We ran VASP (PBEsol with hybrid band edges) on Nb-doped WS$_{2}$ (10^15.6 cm⁻³) grown at 900 °C with an anion share of 0 and found that its log10 of the holes per cm³ is 15.39 and its supersaturation is -1.42 eV.
We ran our DFT code (r2SCAN) on 4H-SiC with aluminum doping of 10^17.5 cm⁻³ for a growth temperature of 1400 °C and an anion share of 1 and found that its log10 of the holes per cm³ is 17.09 and its supersaturation is -1.35 eV.
When gallium-doped germanium with a dopant concentration of 10^20.35 cm⁻³, grown at 900 °C under a hydrogen partial pressure of 10^−2.5 bar is calculated with our DFT code (r2SCAN), the log10 of the holes per cm³ is 20.35 and the acceptor level is 0.00847 eV.
We ran VASP (PBEsol with hybrid band edges) on a crystal of GaSe with magnesium doping of 10^18.6 per cm³, thermally annealed at 575 °C following 900 °C growth at anion share 1 under hydrogen at 10^−2 bar and found that its log10 of the holes per cm³ is 15.22, its acceptor level is 0.225 eV and its log10 of the solubility per cm³ is 17.27.
When Na-doped SnSe (10^19.6 cm⁻³) grown at 550 °C with an anion share of 1 is calculated with HSE (33% exact exchange) defect energies in mass action, the log10 of the holes per cm³ is 19.63, the log10 of the compensating charge per cm³ is 15.81 and the supersaturation is -0.0525 eV.
When SnS doped with sodium (10^19.43 cm⁻³) and germanium (10^20.7 cm⁻³) at a growth temperature of 200 °C and an anion share of 1 is calculated with VASP (PBEsol with hybrid band edges), the log10 of the holes per cm³ is 19.43, the log10 of the solubility per cm³ is 18.54 and the supersaturation is 0.119 eV.
We ran VASP (PBEsol with hybrid band edges) on a crystal of GaSb with zinc doping of 10^19.95 per cm³, thermally annealed at 400 °C following 700 °C growth at anion share 0.7 under hydrogen at 10^−1 bar and found that its log10 of the holes per cm³ is 19.95, its log10 of the compensating charge per cm³ is 16.93 and its supersaturation is -0.264 eV.
We ran HSE06 defect energies in mass action on a crystal of WSe$_{2}$ with niobium doping of 10^20.6 per cm³, thermally annealed at 425 °C following 1100 °C growth at anion share 0.3 under hydrogen at 10^−3.5 bar and found that its log10 of the holes per cm³ is 20.60, its log10 of the solubility per cm³ is 21.03 and its supersaturation is -0.291 eV.